Calculated properties

r²SCAN run on As2O5 (P212121) (remark: signs depend on the cell's orientation) finished: piezoelectric stress coefficient (e14) = 0.12 C/m², piezoelectric stress coefficient (e25) = -0.04 C/m², piezoelectric stress coefficient (e36) = 0.05 C/m²
r2SCAN+U and HSE06 run on ZnNi2AsO6 (P1, no. 1) (remark: signs depend on the cell's orientation) finished: piezoelectric stress coefficient (e11) = 0.24 C/m², piezoelectric stress coefficient (e12) = 0.04 C/m², piezoelectric stress coefficient (e13) = -0.03 C/m², piezoelectric stress coefficient (e14) = 0.00 C/m², piezoelectric stress coefficient (e15) = -0.97 C/m², piezoelectric stress coefficient (e16) = 0.50 C/m²
r²SCAN run on Zn2GaTaN4 (Pmn2_1, no. 31) (remark: signs depend on the cell's orientation) finished: piezoelectric stress coefficient (e15) = 0.11 C/m², piezoelectric stress coefficient (e24) = 0.27 C/m², piezoelectric stress coefficient (e31) = 0.30 C/m², piezoelectric stress coefficient (e32) = 0.28 C/m², piezoelectric stress coefficient (e33) = -0.78 C/m²
r2SCAN+U and HSE06 run on BaCoO2 (P3_121, no. 152) (remark: signs depend on the cell's orientation) finished: piezoelectric stress coefficient (e11) = 0.55 C/m², piezoelectric stress coefficient (e14) = 0.12 C/m²